When Am1 La2 (R$\bar{3}$m, No. 166) is calculated with r²SCAN, the mean interband ε2 from 800 to 2500 nm is 44.
We ran r2SCAN+rVV10 on Mo16 S31 (R3m, No. 160) and found that its volume is 18.2 Å³ per atom.
When BaSrCl4 (P4/mmm) (+1.6% biaxial strain in the (110) plane) is calculated with HSE06, the lattice constant a is 5.086 Å, the lattice constant c is 7.322 Å, the density is 3.217 g/cm³, the mean distance to the nearest neighbour is 3.105 Å, the shortest distance from Ba to its first shell of neighbours is 3.176 Å and the longest distance from Ba to its first shell of neighbours is 3.176 Å.
We ran HSE06 on Ac1 Br2 H1 (P6$_{3}$/mmc, No. 194) and found that its calculated least direct gap is 5.31 eV, its calculated band gap with spin-orbit coupling is 5.29 eV and its calculated least direct gap with spin-orbit coupling is 5.29 eV.
We ran r2SCAN+rVV10 on C$_{4}$H$_{8}$N$_{2}$O$_{2}$S (P$\bar{1}$, No. 2) and found that its elastic constant (C11) is 20.9 GPa, its elastic constant (C12) is 13.6 GPa, its elastic constant (C13) is 12.7 GPa, its elastic constant (C22) is 17.2 GPa, its elastic constant (C23) is 8.5 GPa and its elastic constant (C33) is 29.0 GPa.
We ran optB88-vdW on B2 ScAl (Pm-3m) and found that its formation energy is -0.48 eV per atom.
When Cu1 Se4 V2 (C2/m, No. 12) is calculated with r²SCAN, the density is 6.361 g/cm³, the mean distance to the nearest neighbour is 2.478 Å, the lattice constant a is 13.39 Å, the lattice constant b is 3.431 Å, the lattice constant c is 6.148 Å and the β of the conventional cell is 117.2 °.
When Au1 Sc1 Sr1 Te3 (P2$_{1}$/m, No. 11) is calculated with HSE06 with spin–orbit coupling, the undoped conductivity over relaxation time (best conducting, 300 K) is 3e-05 ×10¹⁸ per Ω m s, the undoped conductivity over relaxation time (best conducting, 600 K) is 0.021 ×10¹⁸ per Ω m s, the undoped conductivity over relaxation time (best conducting, 900 K) is 0.23 ×10¹⁸ per Ω m s, the undoped conductivity over relaxation time (second, 300 K) is 1.7e-05 ×10¹⁸ per Ω m s, the undoped conductivity over relaxation time (second, 600 K) is 0.012 ×10¹⁸ per Ω m s and the undoped conductivity over relaxation time (second, 900 K) is 0.15 ×10¹⁸ per Ω m s.
When Ni2SnGe (P-6m2) is calculated with r²SCAN, the interband ε2 (3 eV) is 12 and the interband ε2 (5 eV) is 8.6.
We ran r2SCAN+U on Ba2Mn2O5 (Pbam) and found that its gap slope with pressure is 7.8 meV/GPa, its calculated gap slope with log volume is -0.91 eV, its calculated least direct gap slope with log volume is -1.06 eV, its log moment slope with log volume is 0.23 and its hydrostatic bulk modulus is 117 GPa.
When La1 O1 (Fm$\bar{3}$m, No. 225) is calculated with HSE06, the calculated band gap is 0.00 eV. Experiment gives it a band gap of 0 eV (NaCl type, metallic, no gap).
We ran r2SCAN+rVV10 with HSE06 band edges on tetragonal AgAlS$_{2}$(101) with a hexagonal NiAs(10$\bar{1}$0) overlayer (remark: this method failed a lab check: a barrier's change between two metals on one substrate) and found that its electron barrier is 1.80 eV and its hole barrier is 1.39 eV.
We ran r2SCAN+rVV10 on SbS2 (C2/m) and found that its formation energy is -0.26 eV per atom.
We ran r²SCAN on NaCuMnSe2S (Cmcm) and found that its quadrupole coupling size (Cu) is 2.35 MHz, its highest NQR line (Cu) is 1.23 MHz, its field gradient Vzz (Mn) is 2.12 ×10²¹ V/m², its field gradient's asymmetry (Mn) is 0.11, its quadrupole coupling size (Mn) is 16.9 MHz and its highest NQR line (Mn) is 5.07 MHz.
When Bi1 K1 P2 S6 (P2$_{1}$, No. 4) (at a temperature of 300 K) is calculated with r²SCAN, the median free path (heat carriers) is 17 nm, the median speed (heat carriers) is 1.6 km/s and the median lifetime (heat carriers) is 9.7 ps.
We ran r²SCAN on Cr1 S3 Y1 (Pnma, No. 62) and found that its rms displacement at 298 K (Y, a) is 0.076 Å, its rms displacement at 298 K (Y, b) is 0.099 Å, its rms displacement at 298 K (Y, c) is 0.093 Å, its rms displacement at 298 K (Cr, a) is 0.074 Å, its rms displacement at 298 K (Cr, b) is 0.075 Å and its rms displacement at 298 K (Cr, c) is 0.077 Å.
We ran r2SCAN+rVV10 on amorphous boron zinc aluminum calcium oxide (Zn/(B+Zn+Al+Ca) = 0.22, Al/(B+Zn+Al+Ca) = 0.17, Ca/(B+Zn+Al+Ca) = 0.16) (remark: a learned potential made the glass) and found that its harmonic heat capacity (100 K) is 0.288 J/(g K), its harmonic heat capacity (150 K) is 0.425 J/(g K), its harmonic heat capacity (200 K) is 0.537 J/(g K), its harmonic heat capacity (250 K) is 0.629 J/(g K), its harmonic heat capacity (300 K) is 0.704 J/(g K) and its harmonic heat capacity (400 K) is 0.817 J/(g K).
When Bi2 O1 S2 (P4/nmm, No. 129) is calculated with HSE06 with spin–orbit coupling, the undoped conductivity over relaxation time (a, 300 K) is 6.4e-05 ×10¹⁸ per Ω m s, the undoped conductivity over relaxation time (a, 600 K) is 0.060 ×10¹⁸ per Ω m s and the undoped conductivity over relaxation time (a, 900 K) is 0.67 ×10¹⁸ per Ω m s.
When Cl2 Hg1 Pb2 Te2 (C2/m, No. 12) is calculated with LDA (remark: doubtful), the hole mass (harmonic mean over directions) is 0.460 m_e.
When Al2 Nb1 Ta1 (P4/mmm, No. 123) is calculated with r²SCAN, the plasma frequency is 5.35 eV, the rms Fermi velocity is 6.68 ×10⁵ m/s, the resistivity times mean free path is 12.5 ×10⁻¹⁶ Ω m², the lowest plasma frequency is 4.49 eV, the highest plasma frequency is 6.74 eV and the resistivity times mean free path along best axis is 8.58 ×10⁻¹⁶ Ω m².
When Mo3 Nb4 W1 (P4/mmm, No. 123) is calculated with PBEsol, the phonon-limited resistivity at 300 K is 4.5 μΩ cm.
When C1 Nb1 (P$\bar{6}$m2, No. 187) is calculated with r²SCAN, the lattice constant a is 3.059 Å, the lattice constant c is 2.863 Å, the density is 7.508 g/cm³, the mean distance to the nearest neighbour is 2.274 Å and the mean distance from Nb to its 6 nearest neighbours is 2.274 Å. In experiments on C1 Nb1 (Fm-3m), the density is 7.6 g/cm³ (given as specific gravity).
We ran r²SCAN on Ag3 Na1 O12 Ta4 (R3c, No. 161) and found that its volume is 12.1 Å³ per atom.
We ran r2SCAN+rVV10 on the (11-1) surface of Cs2Cd3S6 (C2/c) and found that its surface energy is 0.38 J/m².
We ran r²SCAN on Mn3 N1 Zn1 (P2$_{1}$/m, No. 11) and found that its magnetic moment is 0.00 μB per atom.
We ran r²SCAN on Au1 Fe1 Pd4 (Pmmm, No. 47) and found that its states at Fermi level with spin-orbit coupling is 0.54 per eV per atom.
When Cs1 Rb3 S2 (P$\bar{4}$m2, No. 115) is calculated with HSE06, the calculated band gap is 2.84 eV.
We ran r2SCAN+rVV10 on amorphous hafnium aluminum barium yttrium oxide (Al/(Hf+Al+Ba+Y) = 0.26, Ba/(Hf+Al+Ba+Y) = 0.21, Y/(Hf+Al+Ba+Y) = 0.14) (remark: a learned potential made the glass) and found that its density is 6.401 g/cm³, its Young's modulus is 93.326 GPa, its mean coordination of the cations is 5.900, its mean bond length is 2.252 Å and its formation energy is -3.539 eV/atom.
We ran r2SCAN+rVV10 on Au1 K3 Se2 (R$\bar{3}$c, No. 167) and found that its gap slope with pressure is 123 meV/GPa, its calculated gap slope with log volume is -2.55 eV, its calculated least direct gap slope with log volume is -2.30 eV and its hydrostatic bulk modulus is 20.7 GPa.
We ran r2SCAN+rVV10 on the cubic Si(111)/rhombohedral Ba$_{3}$As$_{2}$O$_{8}$(0001) interface and found that its work of separation is 0.444 J/m², its shortest distance across is 3.07 Å and its interface dipole is 1.06 eV.
When a Br$_{\mathrm{C}}$ center (site 5 of 5) in C1 Si1 (P3m1, No. 156) (1 in every 20 substituted) is calculated with r²SCAN, the substitution energy is 6.19 eV.
When Ga2 N1 Ta3 (P4$_{1}$32, No. 213) is calculated with r²SCAN, the states at the Fermi level per eV per atom of its element (Ta 5d) is 0.42, the states at the Fermi level per eV per atom of its element (Ga 4s) is 0.019, the states at the Fermi level per eV per atom of its element (Ga 4p) is 0.069 and the states at the Fermi level per eV per atom of its element (N 2p) is 0.048.